| Crystal | Symmetry | Functional | Result |
|---|---|---|---|
| Sr3Sn2MoO9 | C2/m, no. 12 | r²SCAN+U | effective electron mass in the b direction 0.93 m0; electron effective mass at 19° from [101] 6.2 m0 |
| C10H15ClN4O2S | P-1, no. 2 | r²SCAN+rVV10 | electron effective mass along a 2.9 m0; conduction-band effective mass 7° off the ac-plane normal 36 m0 |
| Ba2ZnF8 | C2/m | DFT (r2SCAN) | conduction-band effective mass at 14° from the c axis 9.8 m0; effective mass of electrons at an angle of 14° to the normal of the (100) plane 26 m0 |
| AgRhF6 | P2_1/c, no. 14 | DFT (r2SCAN) | effective electron mass in the b direction 2.1 m0; m_e* (4° from [100]) 5.8 m0; conduction-band effective mass at 4° from the normal to the (001) plane 32 m0 |
| C26H24Cl6N2O2Pt | P-1 | r²SCAN+rVV10 | effective electron mass in the b direction 1.3 m0; m_e* (11° from [100]) 28 m0 |
| C2H7ClN4S | P2_1/c, no. 14 | r²SCAN+rVV10 | conduction-band effective mass at 4° from the normal to the (001) plane 3.5 m0; effective electron mass in the b direction 6.0 m0; m_e* (4° from [100]) 17 m0 |
| CsBeScTe3 | Cmcm, no. 63 | r²SCAN+rVV10 | electron effective mass along a 0.29 m0; electron m* (∥ c) 1.5 m0; effective electron mass in the b direction 11 m0 |
| Ba4Ti3O10 | Fmm2 | DFT (r2SCAN) | electron m* (∥ c) 0.72 m0; electron effective mass along a 1.3 m0 |
| Li2AcReN4 | Pmn2_1, no. 31 | DFT (r2SCAN) | electron m* (∥ c) 1.4 m0; effective electron mass in the b direction 4.0 m0; electron effective mass along a 5.1 m0 |
| lithium osmate | R-3c, no. 167 | DFT (r2SCAN) | effective mass of electrons in the (001) plane 0.59 m0; electron m* (∥ c) 0.50 m0 |
| Pb2CrUO6 | C2/m, no. 12 | r²SCAN+U | effective mass of electrons at an angle of 2° to the normal of the (100) plane 0.23 m0; effective electron mass in the b direction 0.42 m0; conduction-band effective mass at 2° from the c axis 0.53 m0 |
| C20H17F5N2O2 | P1 | r²SCAN+rVV10 | electron effective mass at 2° from [110] 0.95 m0; electron effective mass at 6° from [1−10] 1.1 m0; effective electron mass along c* 5.9 m0 |